First-principles data

formula; system; theory; remark; vertical level above valence band (charge +1 to +2) [eV]; vertical level below conduction band (charge +1 to +2) [eV]
a-Si40N40O20; silicon-site molybdenum, arithmetic mean over sites; HSE06; "this method missed its lab check in oxides; a learned potential made the glass; only 3 of 6 sites gave a value; often inside a band"; -0.30; 5.15